revPBE+D3 run on beta-potassium chromate (remark: the highest polar mode's) finished: ω_TO(Γ) = 938 cm-1
r2SCAN+rVV10 run on barium rhodium hydride (Ba₈Rh₂H) (space group C2/m, no. 12) finished: shear modulus = 5 GPa, modulus of elasticity = 14 GPa
r2SCAN run on hafnium gold aluminum nitride (Hf₄AuAlN₂) (space group P6̄m2, no. 187) finished: product of resistivity and electron mean free path along the least favourable axis = 55.8 ×10⁻¹⁶ Ω m²
r2SCAN shifted to the HSE06 gap run on sodium cadmium vanadium oxide (NaCdVO₄) (space group Cmcm, no. 63) finished: real part of the refractive index for E ∥ a at 589 nm = 1.93, n (E ∥ b, λ = 589 nm) = 2.00, n_c(589 nm) = 2.02
r2SCAN+U run on perovskite MnVO₃ (space group Pnma, no. 62) finished: mean local plus induced spin moment per Mn atom = 5 μB, mean local plus induced spin moment per V atom = 1 μB
PBEsol run on intermetallic SrHgSn (space group P6₃mc, no. 186), uniaxial strain ∥ [0001]: +1% finished: lowest ω_opt(Γ) (< 0 if imaginary) = 50.43 cm-1
PBEsol run on intermetallic NiFe (space group C2/m, no. 12) finished: mean density of states in a window of roughly ±0.4 eV centred on E_F = 0.833 states/eV per atom, DOS spin polarization near E_F = -20.23 %, highest spin magnetic moment among all atomic sites = 2.554 μB [measured: Fe0.5Ni0.5 (alloy, Fm-3m): ordered moment = 2.54 μB (single crystal, for Fe, 300 K, disordered, neutron scattering)]
r2SCAN run on hafnium rhodium platinum boride (Hf₂Rh₄Pt₂B) (space group I4/mmm, no. 139) finished: intensity reflection coefficient at 450 nm = 53 %, intensity reflection coefficient at 550 nm = 49 %, intensity reflection coefficient at 633 nm = 51 %, intensity reflection coefficient at 650 nm = 52 %
r2SCAN+rVV10 run on Cu₂MnSnTe₂Se₂ (space group C2, no. 5) finished: VBM-referenced center of mass of the occupied Se 4p partial DOS = -3.79 eV
HSE06 run on C₆H₁₆F₂N₂O₆SU (space group P1̄, no. 2) finished: calculated E_g^dir = 4.50 eV, calculated band gap including spin-orbit coupling = 4.31 eV, calculated min. direct gap (incl. SOC) = 4.31 eV
HSE06 + spin-orbit coupling run on wolframite-type ScNbO4 (space group P2/c), holes finished: thermopower S with 1e+18 carriers/cm³ at 900 K = 880 μV K⁻¹, thermopower S with 1e+19 carriers/cm³ at 900 K = 682 μV K⁻¹, thermopower S with 1e+20 carriers/cm³ at 900 K = 483 μV K⁻¹, thermopower S with 1e+21 carriers/cm³ at 900 K = 286 μV K⁻¹
LDA run on BST50 (space group Fm3̄m, no. 225) finished: volume = 11.8 Å³/atom